[HSE06] K2TlInCl6 [R3]: calculated lowest direct bandgap = 4.30 eV, calculated band gap with SOC = 3.86 eV, calculated minimum direct band gap with spin-orbit coupling = 4.22 eV
[r2SCAN] monoclinic La₃Si₂O₈F [No. 15], absolute temperature 300 K: upper cut-off frequency enclosing 50% of the integrated spectral thermal conductivity κ(ω) for 100 nm grains = 60 cm^-1, upper cut-off frequency enclosing 90% of the integrated spectral thermal conductivity κ(ω) for 100 nm grains = 376 cm^-1
[HSE06] Al2SbAs [P-4m2]: optical permittivity ε_opt = 9.21, optical refractive index = 3.03, birefringence δ = 0.031, below-bandgap Fresnel reflectance = 0.254, electronic polarizability = 18.1 Å³ per formula unit
[r2SCAN] rhombohedral La₂RhAu [No. 166]: energy width ΔE of the hyperbolic window = 0.00 eV, avg. Im ε_inter for λ from 800 to 2500 nm = 25
[r2SCAN] Ag2ZrIn [Fm-3m]: formation energy per atom = -0.16 eV/atom
[HSE06] A-site-ordered perovskite BiCu₃Mn₄O₁₂: largest magnitude of the magnetisation integrated over one Mn-centred atomic sphere = 2.92 μB, largest magnitude of the magnetisation integrated over one Cu-centred atomic sphere = 0.73 μB
[PET-OMat-S (machine-learned potential)] orthorhombic Fe₃Co₄Ni₅ [No. 25], +1.5% (001) biaxial strain, out-of-plane dimension fixed: total energy per atom referenced to zero strain = 5.786 meV atom⁻¹, mean in-plane stress (negative in compression) = 5.508 GPa
[r2SCAN] trigonal Ti₆ON [No. 163], (10-10) surface plane: vacuum work function = 3.17 eV
[r2SCAN shifted to the HSE06 gap] monoclinic MgIn₂O₄ [No. 8]: principal refractive index at 589 nm (47° from a) = 1.95, refractive index at 39° from [001] at a wavelength of 589 nm = 1.97, refractive index nb at 589 nm = 1.99
[PBEsol] CuNbO3 [P21/c] (remark: doubtful): static dielectric constant κ = 44.3
[r2SCAN+rVV10] hexagonal WMoS₄ [No. 187], absolute temperature 300 K: median heat-carrier MFP = 280 nm, median group velocity of heat-carrying phonons = 3.2 km s⁻¹, median relaxation time of heat-carrying phonons = 59 ps
[r2SCAN] trigonal Si₃C₂Sn [No. 156], external pressure of 4 GPa: cell length a = 3.437 Å, lattice parameter c = 17.39 Å, D_calc = 4.239 g/cm3, mean NN distance = 2.003 Å, minimum first-shell distance around C = 1.858 Å, largest C–ligand distance in the first coordination shell = 2.193 Å
[r2SCAN with HSE06 band edges] Sr3CaHf4O12 [Pm], Sr on Ca's site, in the growth that favours it most (remark: further charges may be stable; Its formation energy is below zero at every Fermi level, so either the crystal takes up this defect in bulk, or a competing phase that would limit it isn't listed): E_form at the VBM (q = 0) = -0.14 eV
[HSE06] amorphous Hf₀.₃₃₃₃O₀.₆₆₆₇, Au interstitial defect, avg. over sites (remark: this method failed its lab check; a learned potential made the glass): defect U_eff, charge state +2 = -0.48 eV, defect U_eff, charge state +1 = 2.60 eV, defect U_eff, charge state 0 = -0.85 eV
[r2SCAN+rVV10 shifted to the HSE06 gap] triclinic C₃₂H₂₆Mn₂N₄O₁₀ [No. 2]: static refractive index n(0) = 1.79, optical permittivity ε_opt = 3.22, index of refraction at 589 nm = 1.85, Δn (long-wavelength limit) = 0.425, birefringence (λ = 589 nm) = 0.485, E_onset (direct absorption, α = 1/μm) = 2.94 eV
[r2SCAN] Zr3RhAl3 [Cmcm]: energy width ΔE of the hyperbolic window = 0.00 eV, avg. Im ε_inter for λ from 800 to 2500 nm = 33